a dielectric-dependent hybrid+SOC predicts that β-(Al0.125Ga0.875)2O3/β-Al1.25In0.5Ga0.25O3 grown on β-(Al0.125Ga0.875)2O3($\bar{2}$01) has a conduction band offset of the second layer with respect to the first layer of 0.417 eV, a calculated band gap of the first layer of 5.306 eV and a calculated band gap of the second layer of 5.579 eV.

HSE06+SOC predicts that GaAs/AlAs$_{0.125}$P$_{0.4375}$Sb$_{0.4375}$ grown on GaAs(001) has a conduction band offset of the second layer with respect to the first layer of -0.0353 eV, a valence band offset of the first layer with respect to the second layer of -0.0559 eV, a calculated band gap of the first layer of 1.30 eV and a calculated band gap of the second layer of 1.21 eV.

HSE06+SOC gives In0.25Ga0.75As0.4375P0.5625/In0.5Ga0.5As0.1875P0.8125 on GaAs(001) a conduction band offset of the second layer with respect to the first layer of -0.000684 eV, a valence band offset of the first layer with respect to the second layer of 0.0966 eV, a calculated band gap of the first layer of 1.60 eV and a calculated band gap of the second layer of 1.69 eV.

HSE06+SOC gives HgZnS (Hg fraction 0.5625)/MgS grown on ZnS$_{0.0625}$Se$_{0.9375}$(001) a conduction band offset of the second layer with respect to the first layer of 1.789 eV, a valence band offset of the first layer with respect to the second layer of 1.361 eV, a calculated band gap of the first layer of 1.395 eV and a calculated band gap of the second layer of 4.545 eV.

HSE06+SOC gives SiGe (Ge fraction 0.75)/SiGe (Ge fraction 0.5) grown on Si$_{0.5}$Ge$_{0.5}$(110) a conduction band offset of the second layer with respect to the first layer of -0.096 eV, a valence band offset of the first layer with respect to the second layer of 0.273 eV, a calculated band gap of the first layer of 0.815 eV and a calculated band gap of the second layer of 0.991 eV.

HSE06+SOC gives SiGe (Ge fraction 0.34375)/SiGe (Ge fraction 0.21875) grown on Si$_{0.75}$Ge$_{0.25}$(001) a conduction band offset of the second layer with respect to the first layer of -0.0922 eV, a valence band offset of the first layer with respect to the second layer of 0.120 eV, a calculated band gap of the first layer of 0.996 eV and a calculated band gap of the second layer of 1.02 eV.

HSE06+SOC gives In$_{0.5}$Ga$_{0.5}$As$_{0.0625}$Sb$_{0.9375}$/In$_{0.3125}$Al$_{0.6875}$As$_{0.5625}$Sb$_{0.4375}$ grown on In$_{0.125}$Al$_{0.875}$Sb(001) a conduction band offset of the second layer with respect to the first layer of 0.293 eV, a valence band offset of the first layer with respect to the second layer of 0.462 eV, a calculated band gap of the first layer of 0.239 eV and a calculated band gap of the second layer of 0.995 eV.

HSE06+SOC gives InPSb (Sb fraction 0.375)/InAlAs (In fraction 0.6875) grown on In$_{0.875}$Al$_{0.125}$As(001) a conduction band offset of the second layer with respect to the first layer of -0.044 eV, a valence band offset of the first layer with respect to the second layer of 0.362 eV, a calculated band gap of the first layer of 0.529 eV and a calculated band gap of the second layer of 0.846 eV.